NiN2O2F4 [C2/m]
functional: r²SCAN+rVV10
remark: the magnetic order is undecided
maximum local magnetic moment: 1.69 μ_B
magnetization: 0.23 T
energy gain of the FM state over the most stable alternative spin configuration: 0.0 meV per magnetic atom

MoMn2C2 [Cmcm]
functional: r2SCAN meta-GGA
maximum local magnetic moment: 2.92 μ_B
magnetization: 0.00 T
Fermi-level spin polarization magnitude: 0.00 %
energy gain of the FM state over the most stable alternative spin configuration: -36 meV per magnetic atom

HfMnB3 [Cmcm]
functional: r2SCAN meta-GGA
maximum local magnetic moment: 2.50 μ_B
magnetization: 0.00 T
Fermi-level spin polarization magnitude: 0.00 %
energy gain of the FM state over the most stable alternative spin configuration: -24.3 meV per magnetic atom

Ni12Si [Im-3]
functional: r2SCAN meta-GGA
maximum local magnetic moment: 0.68 μ_B
magnetization: 0.61 T
Fermi-level spin polarization magnitude: 69 %
energy gain of the FM state over the most stable alternative spin configuration: 46 meV per magnetic atom

Zr9CoPd8CuPb9 [I-4m2]
functional: r2SCAN meta-GGA
remark: the magnetic order is undecided
maximum local magnetic moment: 1.76 μ_B
magnetization: 0.04 T
Fermi-level spin polarization magnitude: 4 %
energy gain of the FM state over the most stable alternative spin configuration: -0.2 meV per magnetic atom

MnCo10Ga4Al5 [I4/m]
functional: r2SCAN meta-GGA
remark: the magnetic order is undecided
maximum local magnetic moment: 3.35 μ_B
magnetization: 0.29 T
Fermi-level spin polarization magnitude: 43 %
energy gain of the FM state over the most stable alternative spin configuration: 1 meV per magnetic atom

Cs2Fe2HfO3(PO4)2 [R32]
functional: HSE06 hybrid DFT
maximum local magnetic moment: 3.67 μ_B
magnetization: 0.00 T
energy gain of the FM state over the most stable alternative spin configuration: -314 meV per magnetic atom

FeRhAl2 [P4/mmm]
functional: DFT (PBEsol)
maximum local magnetic moment: 0.41 μ_B
magnetization: 0.09 T
Fermi-level spin polarization magnitude: 62 %
energy gain of the FM state over the most stable alternative spin configuration: 5 meV per magnetic atom

Sc3VC4 [Immm]
functional: r2SCAN meta-GGA
maximum local magnetic moment: 0.99 μ_B
magnetization: 0.00 T
Fermi-level spin polarization magnitude: 0.00 %
energy gain of the FM state over the most stable alternative spin configuration: -51 meV per magnetic atom